First-principles data

With r2SCAN+rVV10, we obtain for the (113) facet of Cu2 Hg1 S2 Sn1 Te2 [Fmm2] a surface energy of 0.43 J/m2.
Calculations on the (011) surface of BaAg2SnS4 [I222] (ending in half a plane of Ba over S) with DFT (r2SCAN) yield a surface energy of 0.41 J/m2.
With MS-PBEl, we obtain for the (100) facet of Al2 Si1 Zr1 [I4/mmm] (7.7 Å film) a surface energy of 1.62 J/m2.
With DFT (r2SCAN), we obtain for the (001) facet of Fe1 O3 [Imma] a surface energy of 0.29 J/m2.
With DFT (r2SCAN), we obtain for the (112̄0) facet of Ag1 Ga1 S2 [P3m1] a surface energy of 0.28 J/m2.
With DFT (r2SCAN), we obtain for the (0001) facet of B2 Be1 [P3̄m1] a surface energy of 0.75 J/m2.
With DFT (r2SCAN), we obtain for the (011) facet of B1 Mn3 [Cmcm] a surface energy of 2.39 J/m2.
With DFT (r2SCAN), we obtain for the (11-1) surface of SrZn3O4 [Cm] (remark: may be polar) a surface energy of 0.91 J/m2.
Calculations on the (100) facet of Cu2 La1 Sn2 [P4/nmm] with DFT (r2SCAN) yield a surface energy of 1.00 J/m2.
Calculations on the (100) surface of LiRh4In3Ga2 [Cmmm] with DFT (r2SCAN) yield a surface energy of 0.53 J/m2.
With DFT (r2SCAN), we obtain for the (100) surface of MnPt7Si2 [I4/mmm] (5.9 Å film) (remark: not the ground state) a surface energy of 1.93 J/m2.
With DFT (r2SCAN), we obtain for the (010) facet of Al2 N4 Si1 Zn1 [Pc] a surface energy of 1.91 J/m2.
Calculations on the (100) facet of Ta8 Ti1 [I4/mmm] (4.9 Å film) with r2SCAN+SOC (remark: doubtful: it includes the strain energy of another functional's geometry) yield a surface energy of 2.69 J/m2.
With DFT (r2SCAN), we obtain for the (311) facet of L12 Pt₃Al (5.8 Å film) (remark: doubtful: the cells may differ in a second way, such as a distortion that only some of them made, so their differences needn't come from the stated change) a surface energy of 2.01 J/m2.
With DFT (r2SCAN), we obtain for the (112) facet of Ga1 O3 Si1 [I4₁/a] (remark: may be polar) a surface energy of 0.91 J/m2.
With r2SCAN+rVV10, we obtain for the (100) surface of KBaCu2Sb2 [Pnnm] a surface energy of 0.73 J/m2.
With DFT (r2SCAN), we obtain for the (110) facet of tetragonal Ba₂YTaO₆ a surface energy of 1.13 J/m2.
With DFT (r2SCAN), we obtain for the (010) facet of Cu1 Gd2 O14 S2 Te2 [P1̄] (outermost layer O, subsurface O and GdSO₂Te) a surface energy of 0.36 J/m2.
With r2SCAN+rVV10, we obtain for the (0001) facet of Ca1 Gd1 O2 [R3̄m] a surface energy of 1.32 J/m2.
Calculations on the (101̄0) facet of Ga1 Ir1 Si6 [R3̄] with DFT (r2SCAN) yield a surface energy of 1.39 J/m2.
With DFT (PBEsol), we obtain for the (11-20) surface of Ga2AlB2As5 [R3m] (5.6 Å film) (remark: doubtful: the cell isn't fully relaxed) a surface energy of 0.64 J/m2.
With DFT (r2SCAN), we obtain for the (411) facet of Cu8 Si1 [I4/mmm] a surface energy of 1.62 J/m2.
With DFT (r2SCAN), we obtain for the (010) surface of Fe5Ir3 [Cmmm] a surface energy of 2.47 J/m2.
With DFT (r2SCAN), we obtain for the (011) facet of Co7 Hf2 [Fmmm] a surface energy of 2.59 J/m2.